Computed values

C₂₃H₃₈N₂O (C2)
functional: r2SCAN+rVV10
nitrogen 2p occupation number per atom: 3.4
N 2p-band center vs. VBM (occupied states): -4.73 eV

MnLaSrSbO₆ (Pc)
functional: r2SCAN+U
lanthanum 5d occupation number per atom: 1.2
La 5d-band center vs. VBM (occupied states): -3.75 eV
lanthanum 4f occupation number per atom: 0.2
La 4f-band center vs. VBM (occupied states): -2.90 eV
manganese 3d occupation number per atom: 5.2
Mn 3d-band center vs. VBM (occupied states): -2.38 eV

VCuCaTe₃ (P2₁/m)
functional: r2SCAN+rVV10
tellurium 5p occupation number per atom: 4.8
occupied Te 5p band center relative to the Fermi level: -2.88 eV

C₃₀H₁₈N₆ (P-1)
functional: r2SCAN+rVV10
carbon 2p occupation number per atom: 2.7
C 2p-band center vs. VBM (occupied states): -5.09 eV
hydrogen 1s occupation number per atom: 0.7
H 1s-band center vs. VBM (occupied states): -5.89 eV
nitrogen 2p occupation number per atom: 3.5
N 2p-band center vs. VBM (occupied states): -3.89 eV